First-principles data

tetragonal IrNi$_3$Mo$_2$Hg$_2$ (I4mm) by DFT-r2SCAN → unit cell volume 233.5 Å³, number of formula units Z 2
orthorhombic Bi$_2$MgEu (Fmmm) by MACE-MPA-0 (machine-learned potential) → unit cell volume 997.7 Å³, number of atoms in the cell 32
rhombohedral MoTiLi$_2$O$_6$ (R3) by PET-MAD-S 1.6+D3(BJ) (machine-learned potential) → unit cell volume (hexagonal axes) 295.6 Å³, number of formula units Z 3
orthorhombic Sn$_2$Pt$_2$NbSc (Pmn2$_1$) by PET-OMat-S+D3(BJ) (machine-learned potential) → unit cell volume (12 atoms) 247.6 Å³
AlTaO4 (P-4m2) by MACE-MPA-0 (machine-learned potential) → unit cell volume 61.09 Å³, number of formula units Z 1
rhombohedral Pd$_3$Sc$_4$ (R$\bar{3}$m) by DFT-PBEsol → unit cell volume (hexagonal axes) 403.3 Å³, number of formula units Z 3
orthorhombic AlAg$_2$La$_2$ (Immm) by DFT-HSE06 → unit cell volume 258.7 Å³, number of formula units Z 2
cubic selenium (Pm$\bar{3}$m) by DFT (LDA) → unit cell volume (1 atom) 21.35 Å³
rhombohedral ZnCu$_3$K$_2$F$_{12}$ (R$\bar{3}$m) by DFT-r2SCAN → unit cell volume (hexagonal axes, Z = 3) 772.7 Å³
Zr3NbV4Ge4 (I4mm) by r²SCAN+D3(BJ)-ATM → unit cell volume 390.6 Å³, number of formula units Z 2
tetragonal RhYSi (P4/nmm) by DFT-HSE06 → unit cell volume (6 atoms) 112.7 Å³
tetragonal InAl$_3$Mn$_4$ (I4/mmm) by DFT-PBEsol → unit cell volume 218.8 Å³, number of formula units Z 2, volume per atom 13.68 Å³
CaLa5Si12ON21 (Cm) by DFT-HSE06 → unit cell volume 996.0 Å³, number of formula units Z 2, volume per atom 12.45 Å³
tetragonal PdPt$_2$Fe$_2$Mn (P4/mmm) by PET-OMat-S (machine-learned potential) → unit cell volume 85.56 Å³, number of formula units Z 1
HfTi2VN4 (P2/m) by AM05 (remark: doubtful) → unit cell volume (Z = 1) 77.48 Å³, volume per atom 9.685 Å³
orthorhombic GaZn$_3$Ba$_4$ (Pmm2) by r²SCAN+rVV10 → unit cell volume 269.8 Å³, number of formula units Z 1
rhombohedral In$_4$Ti$_7$ (R$\bar{3}$m) by MACE-MPA-0 (machine-learned potential) → unit cell volume (hexagonal axes, Z = 3) 636.5 Å³
tetragonal Ga$_2$InP$_3$ (I$\bar{4}$m2) by DFT-PBEsol → unit cell volume (Z = 2) 260.9 Å³
monoclinic Ga$_2$CdZn$_2$GeO$_8$ (Cm) by DFT-PBE → unit cell volume 327.9 Å³, number of atoms in the cell 28
monoclinic GaIn$_2$Cd$_3$P$_3$Se$_3$ (Cm) by HISS → unit cell volume (Z = 2) 615.1 Å³, volume per atom 25.63 Å³
InAl3P4 (P-43m) by PET-OMat-S (machine-learned potential) → unit cell volume 176.9 Å³, number of formula units Z 1
orthorhombic CaSr$_5$GeO$_8$ (Immm) by SevenNet-0+D3(BJ) (machine-learned potential) → unit cell volume 487.5 Å³, number of formula units Z 2, volume per atom 16.25 Å³
rhombohedral SnAu (R$\bar{3}$m) by WC → unit cell volume (hexagonal axes) 134.9 Å³, number of formula units Z 3
CsBaTeF (P4/nmm) by DFT-HSE06 → unit cell volume (Z = 2) 276.3 Å³
Ti2NbRh3 (P4/mmm) by PET-MAD-S 1.6 (machine-learned potential) → unit cell volume 90.53 Å³, number of atoms in the cell 6
PbB4O7 (Pmn21) by DFT-HSE06 → unit cell volume (Z = 2) 205.4 Å³
Ba2UCuO6 (Fm-3m) by PET-OMat-S (machine-learned potential) → unit cell volume (Z = 4) 603.0 Å³
tetragonal LuNaKCsF$_6$ (I$\bar{4}$) by DFT-PBEsol → unit cell volume (20 atoms) 341.8 Å³, volume per atom 17.09 Å³
orthorhombic Ti$_2$TaHfN$_4$ (Pmm2) by DFT-HSE06 → unit cell volume 81.58 Å³, number of atoms in the cell 8, volume per atom 10.20 Å³
triclinic Sn$_3$GeS$_5$Se$_3$ (P1) by DFT-PBEsol → unit cell volume 280.6 Å³, number of formula units Z 1
hexagonal Pt$_2$Te (P6$_3$/mmc) by DFT-PBEsol → unit cell volume 115.0 Å³, number of atoms in the cell 6
tetragonal Ni$_2$Fe$_3$ (I4/mmm) by DFT-PBEsol → unit cell volume (Z = 2) 110.5 Å³